Calculated properties

At the r2SCAN level, the (100) surface of PbTiO4 in I41md shows an adsorption energy of NH3 on a metal or metalloid ion of -1.42 eV.